DFT results

formula, symmetry, method, result
ZrCrGe, Pnma, r2SCAN, unit cell volume 206.8 Å³; number of formula units Z 4
AuSr2Sb, "I4/mmm, no. 139", r2SCAN, cell volume (Z = 2) 244.9 Å³
Hg2V6Ta3B16, "Immm, no. 71", r2SCAN, cell volume V (54 atoms) 513.0 Å³; volume per atom 9.500 Å³
Sn2VNbS6Se2, "Cm, no. 8", PBEsol, unit cell volume 541.1 Å³; number of formula units Z 2
TaZrC2, "P4/mmm, no. 123", r2SCAN, unit cell volume 47.88 Å³; number of atoms in the cell 4
CaNCl, "C2/m, no. 12", r2SCAN, cell volume V 244.4 Å³; number of formula units Z 4
Ba2AlNbO6, Fm-3m, PBEsol, unit-cell volume 499.4 Å³; number of atoms in the cell 40
L12 SnPt3, -, SevenNet-0 (machine-learned potential), volume of the unit cell 67.10 Å³; number of formula units Z 1